First-principles data

[r²SCAN] U2Cu4As5 (space group I4/mmm, no. 139): mean Bader charge (U) = 1.61 e, mean Bader charge (Cu) = 0.17 e, mean Bader charge (As) = -0.78 e
[r²SCAN] TiTaGe2As2 (space group P4mm, no. 99): mean Bader charge (Ti) = 1.42 e, mean Bader charge (Ta) = 1.33 e, mean Bader charge (Ge) = -0.48 e, mean Bader charge (As) = -0.89 e
[r²SCAN] NbNi6Ge (space group P-6m2): mean Bader charge (Nb) = 1.23 e, mean Bader charge (Ni) = -0.24 e, mean Bader charge (Ge) = 0.21 e
[r²SCAN] Y3Ni7B2 (space group R-3m, no. 166): mean Bader charge (Y) = 1.54 e, mean Bader charge (Ni) = -0.56 e, mean Bader charge (B) = -0.36 e
[r²SCAN] Sc4FeGe8 (space group Pmm2, no. 25): mean Bader charge (Sc) = 1.52 e, mean Bader charge (Fe) = -0.27 e, mean Bader charge (Ge) = -0.73 e
[r²SCAN] YbOsF6 (space group Fm-3m): mean Bader charge (Yb) = 2.14 e, mean Bader charge (Os) = 2.14 e, mean Bader charge (F) = -0.71 e
[r²SCAN] RhPt2Ag (space group R-3m, no. 166): mean Bader charge (Rh) = 0.19 e, mean Bader charge (Pt) = -0.19 e, mean Bader charge (Ag) = 0.19 e
[r2SCAN+rVV10] K2CuAuI6 (space group I4/mmm, no. 139): mean Bader charge (K) = 0.89 e, mean Bader charge (Cu) = 0.43 e, mean Bader charge (Au) = 0.11 e, mean Bader charge (I) = -0.39 e
[r2SCAN+rVV10] SrPtH2Cl8 (space group P-1, no. 2): mean Bader charge (Sr) = 1.65 e, mean Bader charge (Pt) = 1.08 e, mean Bader charge (H) = 0.40 e, mean Bader charge (Cl) = -0.44 e
[r²SCAN] ZnIn (space group P21/m, no. 11): mean Bader charge (Zn) = -0.18 e, mean Bader charge (In) = 0.18 e
[r²SCAN] Ti6FeZn (space group I4/mmm): mean Bader charge (Ti) = 0.44 e, mean Bader charge (Fe) = -1.43 e, mean Bader charge (Zn) = -1.19 e
[r²SCAN] SrCaPd2As2 (space group P-3m1, no. 164): mean Bader charge (Sr) = 1.44 e, mean Bader charge (Ca) = 1.46 e, mean Bader charge (Pd) = -0.62 e, mean Bader charge (As) = -0.83 e
[r2SCAN+U] NaCaPuCl6 (space group P-31c): mean Bader charge (Na) = 0.90 e, mean Bader charge (Ca) = 1.60 e, mean Bader charge (Pu) = 2.07 e, mean Bader charge (Cl) = -0.76 e
[r²SCAN] Ca2PdF6 (space group Cmce, no. 64): mean Bader charge (Ca) = 1.70 e, mean Bader charge (Pd) = 1.17 e, mean Bader charge (F) = -0.76 e
[r2SCAN+rVV10] Tl3LaPu2Se6 (space group C2/m, no. 12): mean Bader charge (Tl) = 0.56 e, mean Bader charge (La) = 1.82 e, mean Bader charge (Pu) = 1.72 e, mean Bader charge (Se) = -1.16 e
[r2SCAN+U+rVV10] Mn2PdCl8 (space group C2/m): mean Bader charge (Mn) = 1.56 e, mean Bader charge (Pd) = 0.73 e, mean Bader charge (Cl) = -0.48 e
[r²SCAN] SrPt6B2 (space group P6/mmm, no. 191): mean Bader charge (Sr) = 1.43 e, mean Bader charge (Pt) = -0.40 e, mean Bader charge (B) = 0.50 e
[r²SCAN] Au4GaBi2Sb (space group P2/m, no. 10): mean Bader charge (Au) = -0.62 e, mean Bader charge (Ga) = 0.62 e, mean Bader charge (Bi) = 0.64 e, mean Bader charge (Sb) = 0.56 e
[r2SCAN+rVV10] K4Y3NpSe8 (space group R-3m, no. 166): mean Bader charge (K) = 0.80 e, mean Bader charge (Y) = 1.98 e, mean Bader charge (Np) = 1.80 e, mean Bader charge (Se) = -1.36 e
[r²SCAN] BaSrTi2N4 (space group P4mm, no. 99): mean Bader charge (Ba) = 1.38 e, mean Bader charge (Sr) = 1.50 e, mean Bader charge (Ti) = 1.96 e, mean Bader charge (N) = -1.70 e
[r²SCAN] La2Mg2Rh4B (space group I4/mmm, no. 139): mean Bader charge (La) = 1.37 e, mean Bader charge (Mg) = 1.51 e, mean Bader charge (Rh) = -1.33 e, mean Bader charge (B) = -0.44 e
[r²SCAN] Rh2FeSi (space group I4/mmm, no. 139): mean Bader charge (Rh) = -0.65 e, mean Bader charge (Fe) = 0.77 e, mean Bader charge (Si) = 0.53 e
[r²SCAN] Nd3ReO7 (space group Cmcm, no. 63): mean Bader charge (Nd) = 2.22 e, mean Bader charge (Re) = 2.55 e, mean Bader charge (O) = -1.32 e
[r²SCAN] YZr2Ga4 (space group I4/mmm): mean Bader charge (Y) = 1.59 e, mean Bader charge (Zr) = 1.09 e, mean Bader charge (Ga) = -0.94 e